When Y6Pt5Cu (Immm) is calculated with r2SCAN, the formation energy is -1.11 eV per atom.
We ran r2SCAN+U+rVV10 on InSnVBr6 (P312) and found that its mean Bader basin volume (In) is 29.5 Å³, its mean Bader basin volume (Sn) is 20.0 Å³, its mean Bader basin volume (V) is 11.7 Å³ and its mean Bader basin volume (Br) is 37.5 Å³.
When SrCuSeF (P4/nmm) (-1% uniaxial strain along [110]) is calculated with PBEsol, the lowest optical phonon at the zone centre (negative if imaginary) is 48.26 cm⁻¹.
We ran PET-OMat-S (machine-learned potential) on TaFe6Cd (P4/mmm) and found that its volume is 13.3 Å³ per atom.
When B6Ti5 (Cmmm) is calculated with r2SCAN, the rms displacement at 298 K (Ti, a) is 0.050 Å, the rms displacement at 298 K (Ti, b) is 0.048 Å, the rms displacement at 298 K (Ti, c) is 0.049 Å, the rms displacement at 298 K (B, a) is 0.056 Å, the rms displacement at 298 K (B, b) is 0.062 Å and the rms displacement at 298 K (B, c) is 0.062 Å.
We ran r2SCAN+rVV10 on TlBiP2Se6 (P21/c) and found that its energy above hull is 0.0 meV/atom, its cohesive energy is 3.13 eV/atom, its density is 5.90 g/cm³ and its formation energy with spin-orbit coupling is -0.269 eV/atom.
We ran r2SCAN with HSE06 band edges on a Li-on-Zn substitution in orthorhombic zinc silicon nitride (Pna2_1) (remark: further charges may be stable) and found that its zero phonon line (electron capture at charge 0) is 4.06 eV, its relaxation energy (electron capture at charge 0) is 0.74 eV, its mean phonon energy (electron capture at charge 0) is 74 meV, its lower bound on the Huang Rhys factor (electron capture at charge 0) is 10.0, its classical barrier to nonradiative capture (electron capture at charge 0) is 3.71 eV and its emission peak if radiative (electron capture at charge 0) is 3.32 eV.
We ran r2SCAN on H6IrNaRb2 (Fm-3m) and found that its electron density of states mass is 1.2 m_e, its effective density of conduction states at 300 K is 3.1e+19 per cm³, its distance to the next conduction band is 2.89 eV, its hole mass is 49 m_e, its hole density of states mass is 48 m_e and its effective density of valence states at 300 K is 8.4e+21 per cm³.
When non-crystalline silicon-carbon-hydrogen (27 at.% Si, 39 at.% C and 34 at.% H, ρ = 1.795 g/cm³) is calculated with r2SCAN (remark: a learned potential made the glass), the static dielectric constant is 6.058.
We ran derived from diffusion Monte Carlo on cohesion (with LDA's fixed nodes) and from the RPA on formation and cohesion (on r2SCAN's orbitals) on Al3BC3 (Pnma) and found that its shortfall of the RPA's cohesive energy is 0.36 eV per atom.
We ran rev-vdW-DF2 on a Br-on-Se substitution (site 4 of 4) in Mo3Se8Ta (P-6m2) (1/24 substitution) and found that its substitution energy is 0.86 eV.
We ran r2SCAN with HSE06 band edges on antisite S on the Se sublattice in S2Sc2Se (Immm) (in the growth limit that most favours this defect) and found that its formation energy with Fermi level at valence band top (charge +2) is 0.81 eV, its formation energy with Fermi level at valence band top (charge 0) is 0.10 eV and its formation energy with Fermi level at valence band top (charge -1) is 2.56 eV.